Computed values

formula & space group & functional & imaginary part of the dielectric constant due to interband transitions at 3 eV & imaginary part of the dielectric constant due to interband transitions at 5 eV \\
\hline
CaIn6Sn2 & P-3m1 & r²SCAN & 7.5 & 2.1 \\